Computed values

Ta5NbN6 (space group #44) was studied in PET-OMat-S (machine-learned potential), where its unit cell volume equals 277.7 Å³ and its number of atoms in the cell equals 24. BaLa3O3 (space group #129) was studied in r²SCAN, where its cell volume equals 326.1 Å³ and its number of atoms in the cell equals 14.